First-principles data

Calculations on RbVF4 (Cmmm) with r2SCAN+U shifted to the HSE06 gap yield a refractive index in the long-wavelength limit of 1.48, an optical dielectric constant of 2.18, a n(589 nm) of 1.49, an optical birefringence (λ → ∞) of 0.041, a Δn(589 nm) of 0.043 and a V_d of 64.

With r2SCAN+rVV10 shifted to the HSE06 gap, we obtain for tetragonal Cs4H2S2Se (I4/mmm) a refractive index in the long-wavelength limit of 1.87, an optical dielectric constant of 3.50, a n(589 nm) of 1.95, an optical birefringence (λ → ∞) of 0.092, a Δn(589 nm) of 0.115 and a V_d of 12.